compound, space group, theory, result
AgMg2AlS4, "I-42m, #121", DFT-r2SCAN, relative change in cell parameter a (%) for a relative volume change of 1% 0.30; percent change in lattice parameter c per 1% change in volume 0.40
InMo3Se3, "P63/m, #176", DFT-r2SCAN, relative change in cell parameter a (%) for a relative volume change of 1% 0.48; percent change in lattice parameter c per 1% change in volume 0.04
BiMg2CrO6, "Cmcm, #63", r²SCAN+U, relative change in cell parameter a (%) for a relative volume change of 1% 0.25; percent change in lattice parameter b per 1% change in volume 0.54; percent change in lattice parameter c per 1% change in volume 0.21
ZrMn6Sn6, "P6/mmm, #191", DFT-r2SCAN, relative change in cell parameter a (%) for a relative volume change of 1% 0.36; percent change in lattice parameter c per 1% change in volume 0.27